{"compound": "2H-niobium disulfide", "method": "PBE+D3(BJ)", "cell volume [Å³]": 112.1, "number of formula units Z": 2}
{"compound": "reidite (zirconium silicate)", "method": "PET-OMAD-S (machine-learned potential)", "unit-cell volume [Å³]": 234.6, "number of atoms in the cell": 24}